Calculated properties

When orthorhombic WTiB4 (Immm) is calculated with r2SCAN, the bulk modulus B0 is 306 GPa.

We ran r2SCAN+rVV10 on monoclinic PSeS3 (P21/c) and found that its mdh* is 1.9 m₀, its 300 K effective density of valence-band states NV is 6.4e+19 cm^-3 and its energy spacing of the two uppermost valence bands is 0.13 eV.

When orthorhombic Pu2AcLiN4 (Cmcm) is calculated with r2SCAN, the calculated Eg is 0.00 eV.

We ran r2SCAN on cubic AuPt4La (F-43m) and found that its distance between nearest platinum atoms is 2.68 angstrom, its closest Pt–Au contact distance is 3.16 angstrom and its closest La–Pt contact distance is 3.17 angstrom.

We ran SCAN on A15 Mo3Si (Pm-3n) and found that its C33 is 492 GPa, its C44 is 114 GPa and its C66 is 114 GPa. As measured, it has a C44 of 130 GPa (single crystal, nanoindentation).

We ran r2SCAN+U on Mg16Ni21O40 (C2/m) and found that its ρ is 5.18 g/cc and its formation energy with respect to competing phases is 19 meV per atom.

When triclinic Sb2H3P3O9 (P-1) is calculated with r2SCAN, the energy above the convex hull is 48 meV per atom, the atomisation energy per atom is 4.42 eV atom⁻¹, the ρ is 3.31 g/cc and the ΔHf (incl. SOC) is -1.605 eV atom⁻¹. In the lab, it shows a density of 3.33 g/cm³ (triclinic, single crystal).

We ran r2SCAN+rVV10 with HSE06 band edges on a chlorine antisite on the arsenic site in cubic Ca3AsCl3 (Pm-3m) (in the growth environment that most promotes this defect) (remark: further charges may be stable) and found that its formation energy at the VBM for charge state +2 is -2.70 eV and its formation energy at the VBM for charge state +1 is -0.30 eV.

We ran r2SCAN+D3(BJ)-ATM on Lu6P2SbAs3 (Cm) (remark: doubtful: it includes the strain energy of another functional's geometry) and found that its ΔHf is -1.65 eV atom⁻¹.

We ran r2SCAN+rVV10 on a film of chromium(110) on Ti-terminated titanium aluminum carbide 312 (0001) and found that its interface separation energy is 4.22 J/m^2, its min(W_sep, 2γ_metal) is 4.22 J/m^2 and its interfacial spacing d is 2.44 angstrom.

We ran r2SCAN on tetragonal TiPd2Ge (I4/mmm) and found that its unscreened Drude plasma energy is 2.05 eV, its lowest bulk plasmon energy is 13.44 eV, its total solar absorptance of an opaque surface is 44 %, its daylight transmittance of a 10 nm film is 17 %, its width of the hyperbolic region is 0.00 eV and its average interband ε₂ between 800 and 2500 nm is 36.

When cubic Bi3Sr (Pm-3m) is calculated with PBEsol + SOC, the electrical resistivity at 300 K is 47.0 μΩ·cm.

We ran r2SCAN+U on triclinic Mn2Pb2Li8O11 (P1) and found that its closest Mn–O contact distance is 1.79 angstrom, its closest Li–O contact distance is 1.86 angstrom and its closest Pb–O contact distance is 2.11 angstrom.

We ran r2SCAN+rVV10 and r2SCAN on monoclinic Pb3SI3Br (P21/m) and found that its frequency ω of the strongest infrared-active mode is 200 cm⁻¹, its IIR of the strongest band is 278 km/mol, its total infrared intensity is 1629 km/mol and its frequency of the highest polar LO mode is 294 cm⁻¹.

We ran r2SCAN shifted to the HSE06 gap on cubic ZrTe3O8 (Ia-3) and found that its E_onset (direct absorption, α = 10/μm) is 5.31 eV, its direct absorption coefficient at 589 nm is 0.00 per μm and its ideal solar conversion efficiency of a 0.5 micron thick PV cell without phonon-assisted absorption is 0.0 %.

We ran r2SCAN on orthorhombic Cu4Sr3As4 (Immm) and found that its ΔHf is -0.70 eV atom⁻¹.